First-principles data

AgS2 (space group Pa-3, no. 205) by DFT (PBEsol) => bulk elastic modulus 73 GPa
Fe7Si4O16 (space group P2_1/c, no. 14) by r2SCAN+U => bulk elastic modulus 137 GPa
RbK2P (space group P4/mmm, no. 123), P4/mmm-type order, 67% pairs of dissimilar atoms by SevenNet-l3i5 (machine-learned potential) => bulk elastic modulus 13 GPa
Mg2PdZn (space group P4/mmm) by r2SCAN meta-GGA => bulk elastic modulus 77 GPa
RhCo3Zn4 (space group P4/mmm, no. 123) by DFT (PBEsol) => bulk elastic modulus 184 GPa
Li4ZnSi (space group P6/mmm, no. 191) by r2SCAN meta-GGA => bulk elastic modulus 41 GPa
zirconium silicon selenide (space group P4/nmm, no. 129) by r2SCAN meta-GGA => bulk elastic modulus 81 GPa; vs experimental value: bulk modulus 80 GPa (tetragonal P4/nmm, 298 K, Birch-Murnaghan fit, B0' = 16, high-pressure synchrotron XRD)
Hf2MoAu (space group Fm-3m, no. 225) by HSE06 hybrid DFT => bulk elastic modulus 167 GPa